First-principles data

monoclinic indium germanate by r2SCAN+rVV10 → rigidity modulus 54 GPa, modulus of elasticity in tension 144 GPa
PtAsTe (space group P2₁3) by r²SCAN → rigidity modulus 46.5 GPa, modulus of elasticity in tension 123 GPa, Poisson's ratio 0.32, crystallographic density Dx 10.2 g/cc, bulk modulus under hydrostatic loading 115 GPa, universal anisotropy index A^U 0.15